Computed values

O8 Zn2 Zr3 (C2/m); r2SCAN (remark: without LO-TO splitting); maximum zone-center phonon frequency (no LO-TO splitting) 668 cm^-1
Au1 Ho1 Sn1 (F-43m); r2SCAN (remark: 4f levels left out); E above hull 0.0 meV/atom; crystal density 10.82 g/cc; formation energy per atom including spin-orbit coupling -0.974 eV/atom
MnFePtNi (P4mm); PET-OMat-S (machine-learned potential) (remark: not the ground state; without LO-TO splitting); maximum zone-center phonon frequency (no LO-TO splitting) 255 cm^-1
Ba1 F6 Ge2 (C2/c); r2SCAN; Ba 5p orbital occupancy per atom 6.0; normalized first moment of the occupied Ba 5p projected density of states about the VBM -10.82 eV; Ge 4s orbital occupancy per atom 1.6; normalized first moment of the occupied Ge 4s projected density of states about the VBM -3.68 eV; Ge 4p orbital occupancy per atom 1.0; normalized first moment of the occupied Ge 4p projected density of states about the VBM -3.07 eV
In4NAsP2 (P3m1); PET-OMat-S (machine-learned potential); lowest zone-center optical phonon frequency (negative if imaginary) 37.52 cm^-1
Co3 Mn1 N1 (Pm-3m); r2SCAN; μ_0M_s 1.87 T; spin polarisation at the Fermi level -15 %
BaAgSeF (P4/nmm), Ag vacancy; HSE06; acceptor ionization energy (0/−) 0.07 eV; (0/−) charge transition level below the CBM 2.19 eV
Cc Cu2GeS3(010)/Pnma SnSe(100) heterostructure; r2SCAN+rVV10 with HSE06 band edges; valence band offset Ev(Cu2GeS3) − Ev(SnSe) 0.01 eV; conduction band offset Ec(Cu2GeS3) − Ec(SnSe) 0.25 eV
Mo1 Si2 V5 (P-4m2); r2SCAN; heat of formation -0.5 eV/atom
Ga1 O6 Ru2 (P321); r2SCAN; crystal density 6.69 g/cc; formation energy ΔEcp relative to the most competing phases 40 meV/atom; E_coh 4.95 eV/atom; density of states at the Fermi energy 0.20 per eV per atom
Ag3 Br2 F6 Hg1 (C2/m); r2SCAN; computed band gap 0.1 eV
(11-20) Co1 Ga1 La3 S7 surface (P6_3), a half-occupied layer of S termination above a half-occupied layer of Co2Ga2S2, a half-occupied layer of S, La, 2 S, S, LaS, La, La, LaS, S, 2 S, La and 2 S; r2SCAN; occupied surface-state energy referenced to the valence band top 0.33 eV; isotropic part of the surface stress tensor (positive for tension) -0.1 N/m
TlInCl4 (I41/amd); r2SCAN+rVV10; ΔE(VB1–VB2) 0.00 eV
(110) Fe2 O5 Sr3 surface (Cmmm), a half-occupied layer of Sr termination above O, Sr and O and, on the other side, a half-occupied layer of Sr termination above O; r2SCAN+U; directionally averaged mean tensile surface stress f 1.4 N/m
wurtzite-stannite Cu2CdGeS4 (Pmn21), (110) surface, ending in CdS over CuS; r2SCAN; displacement of surface cadmium atoms away from the middle of the slab -0.56 Å; displacement of surface sulfur atoms away from the middle of the slab 0.06 Å
CoAu2Sn6 (P21/c); r2SCAN; unsigned on-site spin magnetic moment (Co, w/ SOC) 0.96 μ_B
Cu3 Rh1 (Cmmm); r2SCAN; ρλ product along the least favorable axis 10.4 ×10⁻¹⁶ Ω m²
Cu2 Ru1 Sc3 (Cmmm); r2SCAN; zz component of the Ru electric-field-gradient tensor in its principal axis system 1.75 ×10²¹ V/m²; quadrupole asymmetry parameter for ruthenium 0.26; absolute value of eQV_zz/h at the ruthenium nucleus 19.5 MHz; Ru NQR frequency ν_NQR (highest line) 5.77 MHz
As1 P1 Si1 Zn1 (I2_12_12_1), P monovacancy; r2SCAN with HSE06 band edges; (+/0) charge transition level above the VBM 0.71 eV; donor ionization energy (+/0) 1.10 eV; acceptor ionization energy (0/−) 1.06 eV; (0/−) charge transition level below the CBM 0.75 eV
Co1 Cu1 Mn1 O4 (P4_122); r2SCAN+U shifted to the HSE06 gap; refractive index n (λ → ∞) 3.53; optical permittivity ε_opt 12.4; RI at 589 nm 1.88; zero-frequency electronic birefringence Δn(0) 0.007; birefringence Δn at 589 nm 0.237; E_onset (direct absorption, α = 1/μm) 1.20 eV
Ba(OH)2·H2O (Pmc2_1); r2SCAN+rVV10; B/G 2.38; longitudinal sound velocity vL 4.22 km s⁻¹; shear-wave speed cs 2.19 km s⁻¹; average acoustic velocity 2.45 km s⁻¹; θD 335 K; lower limit of lattice thermal conductivity 1.0 W/m·K
Al1 Ga1 Pd2 Sr1 (P4/nmm); r2SCAN; elastic constant C11 131 GPa; elastic constant C12 52.5 GPa; elastic constant C13 73.7 GPa; elastic constant C33 112 GPa; elastic constant C44 29.5 GPa; elastic constant C66 11.0 GPa
Ag2 Mg3 Zn7 (R-3m); r2SCAN; ρλ product along the least favorable axis 19.9 ×10⁻¹⁶ Ω m²
Bi2 Ca2 O1 Sr2 (I4/mmm); r2SCAN+rVV10; modulus of elasticity in shear 33.3 GPa; E-modulus 81.0 GPa; Poisson's coefficient ν 0.21; crystal density 5.78 g/cc; bulk modulus B 47.1 GPa; universal anisotropy index A^U 0.31